DFT results

| crystal | symmetry | case | functional | remark | result |
|---|---|---|---|---|---|
| double perovskite AgBr₆Cs₂Tl | - | - | r²SCAN+rVV10 | - | energy above hull (E$_{hull}$) 0.0 meV/atom; cohesive energy (E$_{coh}$) 2.82 eV/atom; electronic DOS g(E$_F$) 0.16 per eV per atom; unrenormalised electronic heat capacity coefficient 3.7 mJ/(mol K²); mass density 5.21 g/cm^3; formation energy with SOC -1.209 eV/atom |
| pyrite-type RhO$_2$ | - | - | PBEsol+DMFT | - | Sommerfeld coefficient γ 10.557 mJ/(mol K²) |
| Sc$_3$MnZn$_2$ | P4/mmm | - | r2SCAN meta-GGA | - | energy above hull (E$_{hull}$) 30 meV/atom; cohesive energy (E$_{coh}$) 3.32 eV/atom; electronic DOS g(E$_F$) 0.98 per eV per atom; unrenormalised electronic heat capacity coefficient 13.92 mJ/(mol K²); mass density 4.72 g/cm^3 |
| PdSn2 with Cu on 2 of 8 Pd sites | - | - | r2SCAN meta-GGA | - | ΔV/V on formation from the elements -5.65 %; formation enthalpy -0.306 eV/atom; energy relative to competing phases 0.018 eV/atom |
| CuAu-ordered Ga2AsP | P-4m2 | - | r2SCAN meta-GGA | - | V(300 K) 21.60 A^3/atom; density at 300 K 4.71 g/cm^3; static bulk modulus 80 GPa; modulus of hydrostatic compression at a temperature of 0 K 79 GPa; modulus of hydrostatic compression at a temperature of 300 K 78 GPa; isobaric heat capacity at 300 K 90.4 J/(mol K) |
| CaLa2Te4 | P2/m | - | r²SCAN+rVV10 | - | heat capacity C$_v$ at 50 K 91.7 J/(mol K); heat capacity C$_v$ at 100 K 143.5 J/(mol K); heat capacity C$_v$ at 200 K 165.9 J/(mol K); heat capacity C$_v$ at 298 K 170.8 J/(mol K); heat capacity C$_v$ at 600 K 173.6 J/(mol K); heat capacity C$_v$ at 1000 K 174.3 J/(mol K) |
| SnS$_2$O$_6$F$_2$ | P2$_1$/c | - | r²SCAN+rVV10 | - | vibrational entropy at 50 K 41 J/(mol K); vibrational entropy at 100 K 98 J/(mol K); vibrational entropy at 200 K 185 J/(mol K); vibrational entropy at 298 K 252 J/(mol K); vibrational entropy at 600 K 400 J/(mol K); vibrational entropy at 1000 K 527 J/(mol K) |
| SiO$_x$N$_y$ glass (O:N = 5:95) | - | - | r²SCAN+rVV10 | a learned potential made the glass | vibrational entropy at 300 K 1.179 k_B per atom; zero-point energy 112 meV/atom |
| Pt$_2$Ni$_3$ | I4/mmm | - | PBEsol+DMFT | - | Sommerfeld coefficient γ 48.500 mJ/(mol K²) |
| MoGa$_{12}$Al$_6$ | R$\bar{3}$ | - | r2SCAN meta-GGA | - | energy above hull (E$_{hull}$) 118 meV/atom; cohesive energy (E$_{coh}$) 3.19 eV/atom; electronic DOS g(E$_F$) 0.35 per eV per atom; unrenormalised electronic heat capacity coefficient 15.4 mJ/(mol K²); mass density 5.42 g/cm^3 |
| W–B–N glass (60 at.% W, 20 at.% B and 20 at.% N) | - | - | r2SCAN meta-GGA | a learned potential made the glass | electronic DOS g(E$_F$) 0.41 per eV per atom; γ$_{band}$ 1.15 ×10⁻⁴ k_B/K per atom |
| MnTh$_6$Cl$_{15}$ | Im$\bar{3}$m | - | r²SCAN+rVV10 | - | energy above hull (E$_{hull}$) 31 meV/atom; cohesive energy (E$_{coh}$) 4.96 eV/atom; electronic DOS g(E$_F$) 0.64 per eV per atom; unrenormalised electronic heat capacity coefficient 33.0 mJ/(mol K²); mass density 4.86 g/cm^3; formation energy with SOC -2.178 eV/atom |
| ScNiP | P2$_1$/m | - | r2SCAN meta-GGA | - | energy above hull (E$_{hull}$) 10 meV/atom; cohesive energy (E$_{coh}$) 5.29 eV/atom; electronic DOS g(E$_F$) 0.18 per eV per atom; unrenormalised electronic heat capacity coefficient 1.29 mJ/(mol K²); mass density 5.40 g/cm^3 |
| Ti$_5$VC$_6$ | C2/m | - | r2SCAN meta-GGA | - | heat capacity C$_v$ at 50 K 7 J/(mol K); heat capacity C$_v$ at 100 K 49 J/(mol K); heat capacity C$_v$ at 200 K 144 J/(mol K); heat capacity C$_v$ at 298 K 204 J/(mol K); heat capacity C$_v$ at 600 K 269 J/(mol K); heat capacity C$_v$ at 1000 K 288 J/(mol K) |
| Cu3Au-type TiIr$_3$(1 1 1) surface | - | film 8.9 angstroms in thickness | PBEsol+DMFT | - | Sommerfeld coefficient γ 14.532 mJ/(mol K²) |
| W$_2$Co | I4/mcm | - | r2SCAN meta-GGA | - | energy above hull (E$_{hull}$) 113 meV/atom; cohesive energy (E$_{coh}$) 6.77 eV/atom; electronic DOS g(E$_F$) 0.78 per eV per atom; unrenormalised electronic heat capacity coefficient 5.52 mJ/(mol K²); mass density 16.91 g/cm^3; formation energy with SOC 0.123 eV/atom |